Calculated properties

Calculations on n-type conduction in cubic Sc4C3 (space group I-43d) with HSE06 + SOC yield a Seebeck coefficient α for a doping density of 1e+18/cm³ at 600 K of -619 μV K⁻¹, a Seebeck coefficient α for a doping density of 1e+19/cm³ at 600 K of -423 μV K⁻¹, a Seebeck coefficient α for a doping density of 1e+20/cm³ at 600 K of -239 μV K⁻¹ and a Seebeck coefficient α for a doping density of 1e+21/cm³ at 600 K of -123 μV K⁻¹.
Calculations on n-type conduction in monoclinic K2CN2 (space group C2/m) with HSE06 + SOC yield a Seebeck coefficient α for a doping density of 1e+18/cm³ at 600 K of -539 μV K⁻¹, a Seebeck coefficient α for a doping density of 1e+19/cm³ at 600 K of -342 μV K⁻¹, a Seebeck coefficient α for a doping density of 1e+20/cm³ at 600 K of -159 μV K⁻¹ and a Seebeck coefficient α for a doping density of 1e+21/cm³ at 600 K of -44 μV K⁻¹.
With r²SCAN + SOC, we obtain for n-type conduction in 2H-MoSe2 (space group P63/mmc) (remark: The undoped crystal's own electrons and holes change the coefficient by 10 μV/K or more up to 10¹⁸ per cm³ at 900 K, and the second set's often at heavier doping and lower temperature too. Those values hang on the gap, and on giving electrons and holes the same relaxation time. r2SCAN usually makes a gap too narrow. HSE06 gives these bands a gap of 1.37 eV) a Seebeck coefficient α for a doping density of 1e+18/cm³ at 600 K of -696 μV K⁻¹, a Seebeck coefficient α for a doping density of 1e+19/cm³ at 600 K of -499 μV K⁻¹, a Seebeck coefficient α for a doping density of 1e+20/cm³ at 600 K of -305 μV K⁻¹ and a Seebeck coefficient α for a doping density of 1e+21/cm³ at 600 K of -137 μV K⁻¹.
Calculations on n-type conduction in rhombohedral Bi2S3 (space group R-3c) with r²SCAN + SOC (remark: The undoped crystal's own electrons and holes change the coefficient by 10 μV/K or more up to 10¹⁸ per cm³ at 600 K and up to 10¹⁹ at 900 K, and the second set's often at heavier doping and lower temperature too. Those values, of which some even have their sign reversed, hang on the gap, and on giving electrons and holes the same relaxation time. r2SCAN usually makes a gap too narrow. HSE06 gives these bands a gap of 0.86 eV) yield a Seebeck coefficient α for a doping density of 1e+18/cm³ at 600 K of -584 μV K⁻¹, a Seebeck coefficient α for a doping density of 1e+19/cm³ at 600 K of -497 μV K⁻¹, a Seebeck coefficient α for a doping density of 1e+20/cm³ at 600 K of -301 μV K⁻¹ and a Seebeck coefficient α for a doping density of 1e+21/cm³ at 600 K of -116 μV K⁻¹.
Calculations on n-type conduction in monoclinic Ba2Ti3O8 (space group C2/m) with r²SCAN + SOC yield a Seebeck coefficient α for a doping density of 1e+18/cm³ at 600 K of -778 μV K⁻¹, a Seebeck coefficient α for a doping density of 1e+19/cm³ at 600 K of -579 μV K⁻¹, a Seebeck coefficient α for a doping density of 1e+20/cm³ at 600 K of -381 μV K⁻¹ and a Seebeck coefficient α for a doping density of 1e+21/cm³ at 600 K of -188 μV K⁻¹.
Calculations on p-type transport in rhombohedral K4CdAs2 (space group R-3m) with r²SCAN + SOC (remark: The undoped crystal's own electrons and holes change the coefficient by 10 μV/K or more up to 10¹⁹ per cm³ at 900 K, and the second set's often at heavier doping and lower temperature too. Those values, of which some even have their sign reversed, hang on the gap, and on giving electrons and holes the same relaxation time. r2SCAN usually makes a gap too narrow. HSE06 gives these bands a gap of 1.28 eV) yield a Seebeck coefficient α for a doping density of 1e+18/cm³ at 600 K of 783 μV K⁻¹, a Seebeck coefficient α for a doping density of 1e+19/cm³ at 600 K of 587 μV K⁻¹, a Seebeck coefficient α for a doping density of 1e+20/cm³ at 600 K of 388 μV K⁻¹ and a Seebeck coefficient α for a doping density of 1e+21/cm³ at 600 K of 186 μV K⁻¹.
With r²SCAN + SOC, we obtain for n-type conduction in trigonal ZnPtTeO6 (space group P-31c) a Seebeck coefficient α for a doping density of 1e+18/cm³ at 600 K of -473 μV K⁻¹, a Seebeck coefficient α for a doping density of 1e+19/cm³ at 600 K of -280 μV K⁻¹, a Seebeck coefficient α for a doping density of 1e+20/cm³ at 600 K of -129 μV K⁻¹ and a Seebeck coefficient α for a doping density of 1e+21/cm³ at 600 K of -86 μV K⁻¹.
Calculations on p-type transport in tetragonal Mg5SeS4 (space group I4/mmm) with r²SCAN + SOC yield a Seebeck coefficient α for a doping density of 1e+18/cm³ at 600 K of 705 μV K⁻¹, a Seebeck coefficient α for a doping density of 1e+19/cm³ at 600 K of 507 μV K⁻¹, a Seebeck coefficient α for a doping density of 1e+20/cm³ at 600 K of 313 μV K⁻¹ and a Seebeck coefficient α for a doping density of 1e+21/cm³ at 600 K of 147 μV K⁻¹.
Calculations on n-type conduction in orthorhombic AuInSnS3 (space group Cmcm) with r²SCAN + SOC (remark: The undoped crystal's own electrons and holes change the coefficient by 10 μV/K or more up to 10¹⁸ per cm³ at 900 K, and the second set's often at heavier doping and lower temperature too. Those values hang on the gap, and on giving electrons and holes the same relaxation time. r2SCAN usually makes a gap too narrow. HSE06 gives these bands a gap of 1.26 eV) yield a Seebeck coefficient α for a doping density of 1e+18/cm³ at 600 K of -625 μV K⁻¹, a Seebeck coefficient α for a doping density of 1e+19/cm³ at 600 K of -428 μV K⁻¹, a Seebeck coefficient α for a doping density of 1e+20/cm³ at 600 K of -235 μV K⁻¹ and a Seebeck coefficient α for a doping density of 1e+21/cm³ at 600 K of -82 μV K⁻¹.
With HSE06 + SOC, we obtain for p-type transport in tetragonal Zn5In2S8 (space group I-4m2) a Seebeck coefficient α for a doping density of 1e+18/cm³ at 600 K of 712 μV K⁻¹, a Seebeck coefficient α for a doping density of 1e+19/cm³ at 600 K of 514 μV K⁻¹, a Seebeck coefficient α for a doping density of 1e+20/cm³ at 600 K of 319 μV K⁻¹ and a Seebeck coefficient α for a doping density of 1e+21/cm³ at 600 K of 140 μV K⁻¹.
Calculations on holes in InSiTe3 (space group C2/m) with r²SCAN + SOC (remark: The undoped crystal's own electrons and holes change the coefficient by 10 μV/K or more up to 10¹⁸ per cm³ at 600 K and up to 10¹⁹ at 900 K, and the second set's often at heavier doping and lower temperature too. Those values, of which some even have their sign reversed, hang on the gap, and on giving electrons and holes the same relaxation time. r2SCAN usually makes a gap too narrow. HSE06 gives these bands a gap of 0.91 eV) yield a Seebeck coefficient α for a doping density of 1e+18/cm³ at 600 K of 574 μV K⁻¹, a Seebeck coefficient α for a doping density of 1e+19/cm³ at 600 K of 410 μV K⁻¹, a Seebeck coefficient α for a doping density of 1e+20/cm³ at 600 K of 232 μV K⁻¹ and a Seebeck coefficient α for a doping density of 1e+21/cm³ at 600 K of 89 μV K⁻¹.
Calculations on p-type transport in cubic InAl3As4 (space group P-43m) with r²SCAN + SOC yield a Seebeck coefficient α for a doping density of 1e+18/cm³ at 600 K of 623 μV K⁻¹, a Seebeck coefficient α for a doping density of 1e+19/cm³ at 600 K of 426 μV K⁻¹, a Seebeck coefficient α for a doping density of 1e+20/cm³ at 600 K of 238 μV K⁻¹ and a Seebeck coefficient α for a doping density of 1e+21/cm³ at 600 K of 99 μV K⁻¹.
With r²SCAN + SOC, we obtain for holes in Cd3SiO5 (space group P4/nmm) a Seebeck coefficient α for a doping density of 1e+18/cm³ at 600 K of 806 μV K⁻¹, a Seebeck coefficient α for a doping density of 1e+19/cm³ at 600 K of 608 μV K⁻¹, a Seebeck coefficient α for a doping density of 1e+20/cm³ at 600 K of 411 μV K⁻¹ and a Seebeck coefficient α for a doping density of 1e+21/cm³ at 600 K of 225 μV K⁻¹.
Calculations on holes in RbBe2F5 (space group C2) with r²SCAN + SOC (remark: The holes are so heavy that they may hop rather than move in bands, which the calculation assumes) yield a Seebeck coefficient α for a doping density of 1e+18/cm³ at 600 K of 880 μV K⁻¹, a Seebeck coefficient α for a doping density of 1e+19/cm³ at 600 K of 681 μV K⁻¹, a Seebeck coefficient α for a doping density of 1e+20/cm³ at 600 K of 483 μV K⁻¹ and a Seebeck coefficient α for a doping density of 1e+21/cm³ at 600 K of 285 μV K⁻¹.
Calculations on n-type conduction in tetragonal CuIn3P2S2 (space group P-4m2) with r²SCAN + SOC (remark: The undoped crystal's own electrons and holes change the coefficient by 10 μV/K or more up to 10¹⁸ per cm³ at 600 K and up to 10¹⁹ at 900 K, and the second set's often at heavier doping and lower temperature too. Those values hang on the gap, and on giving electrons and holes the same relaxation time. r2SCAN usually makes a gap too narrow. HSE06 gives these bands a gap of 1.02 eV) yield a Seebeck coefficient α for a doping density of 1e+18/cm³ at 600 K of -196 μV K⁻¹ and a Seebeck coefficient α for a doping density of 1e+19/cm³ at 600 K of -118 μV K⁻¹.
Calculations on n-type conduction in chalcopyrite BeGeP2 with HSE06 + SOC yield a Seebeck coefficient α for a doping density of 1e+18/cm³ at 600 K of -555 μV K⁻¹, a Seebeck coefficient α for a doping density of 1e+19/cm³ at 600 K of -360 μV K⁻¹, a Seebeck coefficient α for a doping density of 1e+20/cm³ at 600 K of -186 μV K⁻¹ and a Seebeck coefficient α for a doping density of 1e+21/cm³ at 600 K of -79 μV K⁻¹.